Calculated properties

With r²SCAN, we obtain for orthorhombic Sc7C2Bi3 (Cmmm, No. 65) an electron occupation of the 3d subshell per scandium atom of 1.9, a band center ε_3d − E_F of occupied Sc states of -2.42 eV, an electron occupation of the 2p subshell per carbon atom of 3.5, a band center ε_2p − E_F of occupied C states of -3.08 eV, an electron occupation of the 6s subshell per bismuth atom of 1.7 and a band center ε_6s − E_F of occupied Bi states of -11.81 eV.

With r²SCAN, we obtain for kappa-phase CoMo4Hf9 an electron occupation of the 5d subshell per hafnium atom of 3.0, a band center ε_5d − E_F of occupied Hf states of -1.70 eV, an electron occupation of the 4d subshell per molybdenum atom of 5.3, a band center ε_4d − E_F of occupied Mo states of -2.03 eV, an electron occupation of the 3d subshell per cobalt atom of 7.9 and a band center ε_3d − E_F of occupied Co states of -1.98 eV.